compound	symmetry	case	functional	remark	result
zinc orthosilicate-III	-	vacancy on the Zn sublattice	r2SCAN with HSE06 band edges	-	unpaired-spin count for q = -1 1; unpaired-spin count for q = -2 0.00
paracelsian-type SrGa2Si2O8	-	La replacing Sr	r2SCAN with HSE06 band edges	further charges may be stable	unpaired-spin count for q = +1 0.00; unpaired-spin count for q = 0 1
Sc2O2S	P63/mmc	Cl on O's site	r2SCAN with HSE06 band edges	further charges may be stable	unpaired-spin count for q = +1 0.00; unpaired-spin count for q = 0 1
Sr3Sc2O6	I4/mmm	Sr-on-Sc antisite defect	r2SCAN with HSE06 band edges	-	unpaired-spin count for q = +1 0.00; unpaired-spin count for q = 0 1; unpaired-spin count for q = -1 0.00
baddeleyite-type titanium(IV) oxide	-	Nb replacing Ti	r2SCAN with HSE06 band edges	further charges may be stable	unpaired-spin count for q = +1 0.00; unpaired-spin count for q = 0 1
CdSbS2Cl	Pnma	Fe on Sb's site	r2SCAN with HSE06 band edges	further charges may be stable	unpaired-spin count for q = +2 3; unpaired-spin count for q = +1 4; unpaired-spin count for q = 0 5; unpaired-spin count for q = -1 4
LaAg3P2S8	C2/c	Mg replacing La	r2SCAN with HSE06 band edges	-	unpaired-spin count for q = 0 1; unpaired-spin count for q = -1 0.00
ordered Hg0.75Zn0.25S	P-43m	Fe replacing Zn	r2SCAN+rVV10 with HSE06 band edges	-	unpaired-spin count for q = +1 5; unpaired-spin count for q = 0 4
monoclinic gallia	-	Mg replacing Ga, 4i site at (0.34, 0, 0.19)	r2SCAN with HSE06 band edges	further charges may be stable	unpaired-spin count for q = 0 1; unpaired-spin count for q = -1 0.00
ZnMoTeO6	P21212	vacancy on the O sublattice, direct coordinates 0.15 0.28 0.57, Wyckoff symbol 4c	r2SCAN+rVV10 with HSE06 band edges	-	unpaired-spin count for q = +2 0.00; unpaired-spin count for q = +1 1; unpaired-spin count for q = 0 0.00; unpaired-spin count for q = -2 0.00
MgGa4O7	C2/c	O interstitial	r2SCAN with HSE06 band edges	-	unpaired-spin count for q = +2 0.00; unpaired-spin count for q = +1 1; unpaired-spin count for q = 0 0.00; unpaired-spin count for q = -1 1; unpaired-spin count for q = -2 0.00
tetragonal perovskite strontium hafnium oxide	-	La replacing Sr	r2SCAN with HSE06 band edges	further charges may be stable; The perfect crystal gains by a distortion that a defect or a carrier set off in another calculation, so it is probably unstable at 0 K, and these numbers are for the undistorted form	unpaired-spin count for q = +1 0.00; unpaired-spin count for q = 0 1
BeCdSi2P4	I-4	P-on-Si antisite defect, crystallographic site 2d, (x, y, z) = (0, 0.5, 0.75)	r2SCAN with HSE06 band edges	further charges may be stable	unpaired-spin count for q = +1 0.00; unpaired-spin count for q = 0 1
Ag4CdSi2S7	Cc	P replacing Si, 4a position with (x, y, z) = (0.14, 0.19, 0.72)	r2SCAN with HSE06 band edges	-	unpaired-spin count for q = +1 0.00; unpaired-spin count for q = 0 1; unpaired-spin count for q = -1 0.00
Na3Tm2InSe6	C2/m	N replacing Se, 4i site at (0.25, 0, 0.73)	r2SCAN+rVV10 with HSE06 band edges	-	unpaired-spin count for q = +1 0.00; unpaired-spin count for q = 0 1; unpaired-spin count for q = -1 0.00
BPS4	I222	Be on B's site	r2SCAN+rVV10 with HSE06 band edges	further charges may be stable	unpaired-spin count for q = 0 1; unpaired-spin count for q = -1 0.00
hafnium oxysulfide	P213	vacancy on the S sublattice	r2SCAN with HSE06 band edges	further charges may be stable	unpaired-spin count for q = +2 0.00; unpaired-spin count for q = +1 1; unpaired-spin count for q = 0 0.00
rhombohedral yttrium oxide fluoride	R-3m	Mo interstitial defect	r2SCAN with HSE06 band edges	further charges may be stable	unpaired-spin count for q = +6 0.00; unpaired-spin count for q = +5 1; unpaired-spin count for q = +4 2; unpaired-spin count for q = +3 1; unpaired-spin count for q = +2 0.00; unpaired-spin count for q = +1 1
BaHgSe2	Pmc21	Ba-on-Hg antisite defect, on the 2b lattice site at 0.5, 0.14, 0.51	r2SCAN+rVV10 with HSE06 band edges	-	unpaired-spin count for q = +1 1; unpaired-spin count for q = 0 0.00
Mg8B5N10I	Imma	Be replacing B, 8h position, fractional coordinates 0, 0.11, 0.1	r2SCAN with HSE06 band edges	further charges may be stable	unpaired-spin count for q = 0 1; unpaired-spin count for q = -1 0.00
NaS2	I-42d	Na vacancy, site 8d at 0.27 0.25 0.12	r2SCAN with HSE06 band edges	further charges may be stable	unpaired-spin count for q = 0 1; unpaired-spin count for q = -1 0.00
thorium nitride fluoride	R-3m	Th interstitial	r2SCAN with HSE06 band edges	further charges may be stable	unpaired-spin count for q = +4 0.00; unpaired-spin count for q = +3 1; unpaired-spin count for q = +2 2; unpaired-spin count for q = +1 1; unpaired-spin count for q = 0 0.00
Sr8PtSi2O14	C2	Al on Si's site	r2SCAN with HSE06 band edges	further charges may be stable	unpaired-spin count for q = 0 1; unpaired-spin count for q = -1 0.00
xenotime yttrium(III) phosphate	I41/amd	vacancy on the O sublattice	r2SCAN with HSE06 band edges	further charges may be stable	unpaired-spin count for q = +2 0.00; unpaired-spin count for q = 0 0.00; unpaired-spin count for q = -1 1